Simulation summary

Task: estimate the r2SCAN result for the nickel palladium sulfide NiPd$_3$S$_4$ in P4$_2$/m.
Answer: averaged Ni self-IFC 204 N/m, averaged Pd self-IFC 181 N/m and averaged S self-IFC 205 N/m

Task: estimate the r2SCAN result for the vanadium platinum nitride V$_3$PtN in Pmmm.
Answer: mean atomic volume 12 Å³ per atom

Task: estimate the PET-MAD-S 1.6 (machine-learned potential) result for the potassium cadmium zinc arsenide KCd$_2$Zn$_2$As$_3$ in R-3m.
Answer: Voigt–Reuss–Hill shear modulus 22.47 GPa, VRH Young's modulus 57.43 GPa, elastic stiffness coefficient c$_{11}$ 95.19 GPa, elastic stiffness coefficient c$_{12}$ 32.21 GPa, elastic stiffness coefficient c$_{13}$ 20.32 GPa and elastic stiffness coefficient c$_{33}$ 62.95 GPa

Task: estimate the HSE06 result for LiBiCdF6 in P-31c.
Answer: theoretical smallest direct gap 5.95 eV, theoretical band-gap energy (incl. SOC) 5.01 eV and theoretical lowest direct bandgap including spin-orbit interaction 5.19 eV